SrAg5 (P6/mmm) was studied in vdW-DF2 (remark: without LO-TO splitting), where its ω_max(Γ) equals 156 cm⁻¹.
Ta10Ga6N (tantalum gallium nitride) (P-31m) was studied in r²SCAN (remark: without LO-TO splitting), where its ω_max(Γ) equals 484 cm⁻¹.